We ran r2SCAN + SOC on monoclinic BaSn2O3 in C2/c and found that its intrinsic thermopower along the most conductive direction at 900 K is 496 μV/K and its Seebeck coefficient S of the undoped material at 900 K along the axis of second-highest conductivity is -626 μV/K. We ran r2SCAN on rhombohedral Ca2Rh3Ga in R-3m and found that its Drude plasma frequency is 3.88 eV, its Fermi velocity v_F (rms) is 5.01 ×10⁵ m/s, its product of electrical resistivity ρ and carrier mean free path λ is 17.1 ×10⁻¹⁶ Ω m², its lowest Drude plasma frequency is 3.70 eV, its largest principal value of ω_p is 4.21 eV and its resistivity–mean free path product along the best axis is 16.6 ×10⁻¹⁶ Ω m². When MgHgZn2Te4 in P3m1 is calculated with LDA, the hole effective mass m_h* harmonically averaged over directions is 0.119 m0. We ran r2SCAN+U on monoclinic TlUCl4 in C2/c and found that its absolute difference between majority- and minority-spin VBM energies is 1.97 eV and its CBM offset between the two spin channels is 1.12 eV.